Calculated properties

## tetragonal NaBaIF₂ [P4mm]
r²SCAN+rVV10 results
Vzz(F): 0.47 ×10²¹ V/m²
F quadrupolar asymmetry parameter ηQ: 0.10